Calculated properties

CaLaPt (#38) | DFT (r2SCAN) | real dielectric function ε1(633 nm): -6.2 | Im(ε) at 633 nm: 12
Pr3Cu4Sn4 (Immm), 119Sn Mössbauer spectrum | DFT (r2SCAN) | mean IS (vs. CaSnO3 or SnO2): 1.75 mm/s
GdRhIn2 (#63) | DFT (r2SCAN) | Gd-site Vzz: 14.2 ×10²¹ V/m² | asymmetry parameter of the electric field gradient at Gd: 0.82 | Gd quadrupolar coupling constant CQ (absolute value): 436 MHz | highest nuclear quadrupole resonance frequency of gadolinium: 241 MHz | Rh-site Vzz: 6.42 ×10²¹ V/m² | asymmetry parameter of the electric field gradient at Rh: 0.62
BeSnP2 (I-42d), temperature: 300, mass of: Be, mass: 24.3 | Boltzmann equation in r2SCAN, with Be's mass set to 24.3 | relative coherence contribution to the lattice thermal conductivity at 300 K (BTE, r2SCAN, one element's mass changed): 0.70 % | r2SCAN BTE 4ph share of heat-carrying phonon scattering at T = 300 K with mass substitution on one element: 4.3 % | mean free path above which phonons carry half of the heat at 300 K (Boltzmann transport equation, r²SCAN, altered mass for one element): 288.0 nm | r2SCAN phonon thermal conductivity in the a direction at 300 K from Boltzmann transport theory with one element's mass artificially altered: 25.39 W m⁻¹ K⁻¹ | phonon thermal conductivity along the b axis at T = 300 K from r²SCAN Boltzmann transport calculations with the mass of one atomic species modified: 25.39 W m⁻¹ K⁻¹ | c-axis lattice thermal conductivity at 300 K from the Boltzmann transport equation in r2SCAN with the atomic mass of one element altered: 24.01 W m⁻¹ K⁻¹